Simulation summary

Task: estimate the MACE-MPA-0 (machine-learned potential) result for Li3AlGa2O6 (P-31m).
Answer: conventional cell volume 108.8 Å³ and number of atoms in the cell 12

Task: estimate the DFT (r2SCAN) result for monoclinic Cl₆Li₃Sc (C2/m).
Answer: unit cell volume (20 atoms) 413.6 Å³

Q: What does optPBE-vdW give for ScGe2BiS5 (R3m)?
A: The volume of the conventional unit cell (hexagonal axes, Z = 3) is 646.7 Å³.

Task: estimate the DFT (r2SCAN) result for tetragonal GaNb₄Ni (P4/mcc).
Answer: cell volume V 196.2 Å³, number of formula units Z 2 and volume per atom 16.35 Å³

Task: estimate the r²SCAN+U result for tetragonal O₁₀Pu₄U (I4/m).
Answer: cell volume V (30 atoms) 398.1 Å³

Q: What does DFT (r2SCAN) give for orthorhombic Al₂Ca₄Cu₅Zn (Amm2)?
A: The cell volume V (24 atoms) is 439.7 Å³.

Q: What does DFT (PBEsol) give for trigonal NOTi₆ (P3̄1c)?
A: The cell volume V is 212.6 Å³ and the number of formula units Z is 2.

Task: estimate the GFN1-xTB (tight binding) result for tetragonal NbRu₈ (I4/mmm).
Answer: cell volume 257.6 Å³, number of formula units Z 2 and volume per atom 14.31 Å³

Task: estimate the DFT (PBEsol) result for tetragonal CuIrNb₂Ti₂ (P4/mmm).
Answer: cell volume V 92.74 Å³ and number of formula units Z 1

Task: estimate the SevenNet-0+D3(BJ) (machine-learned potential) result for orthorhombic LiNa₅S₆ (Amm2).
Answer: volume of the conventional unit cell (Z = 2) 486.1 Å³ and volume per atom 20.25 Å³

Q: What does r²SCAN+rVV10 give for CsRbPd2F6 (Fm-3m)?
A: The unit-cell volume is 640.8 Å³ and the number of formula units Z is 4.

Q: What does PET-OMAD-S (machine-learned potential) give for trigonal Ge₂S₂TeZn (P3m1)?
A: The cell volume (Z = 1) is 125.6 Å³.

Q: What does DFT (PBEsol) give for rhombohedral RuZr₄ (R3̄m)?
A: The conventional cell volume (hexagonal axes) is 296.5 Å³ and the number of atoms in the cell is 15.

Task: estimate the DFT (PBEsol) result for face-centered cubic Li.
Answer: cell volume (4 atoms) 80.42 Å³ and volume per atom 20.10 Å³

Task: estimate the DFT-LDA result for orthorhombic InV₅ (Cmmm).
Answer: unit-cell volume (12 atoms) 165.3 Å³ and volume per atom 13.78 Å³

Task: estimate the DFT (r2SCAN) result for tetragonal F₂OPb₂ (P4̄m2).
Answer: cell volume V 96.65 Å³, number of formula units Z 1 and volume per atom 19.33 Å³

Task: estimate the DFT (r2SCAN) result for orthorhombic Be₂Pt₃Y₂ (Pbam).
Answer: volume of the conventional unit cell 232.7 Å³ and number of atoms in the cell 14

Task: estimate the DFT (r2SCAN) result for Nb6Pd5Au (Immm).
Answer: volume of the unit cell (Z = 2) 390.7 Å³

Task: estimate the DFT (r2SCAN) result for orthorhombic Ba₃CuZn₃ (Imm2).
Answer: volume of the unit cell (14 atoms) 445.8 Å³ and volume per atom 31.84 Å³

Q: What does OFR2 give for tetragonal Al₅NiPtRu₃ (P4mm)?
A: The cell volume (10 atoms) is 130.9 Å³.

Q: What does DFT (PBEsol) give for rhombohedral B₆P (R3̄m)?
A: The cell volume V (hexagonal axes, Z = 6) is 364.2 Å³ and the volume per atom is 8.671 Å³.

Task: estimate the DFT (r2SCAN) result for CoP (P63/mmc).
Answer: unit cell volume (4 atoms) 46.85 Å³

Q: What does r²SCAN+D3 give for monoclinic F₆H₃N (P2₁)?
A: The volume of the unit cell is 233.0 Å³ and the number of atoms in the cell is 20.

Q: What does r²SCAN+rVV10 give for tetragonal Ag₅Al₂Cu (P4/mmm)?
A: The volume of the conventional unit cell (8 atoms) is 125.5 Å³.